Calculated properties

When Ba2Zn3Al2 [C2/m] is calculated with r2SCAN, the formation energy is -0.16 eV/atom.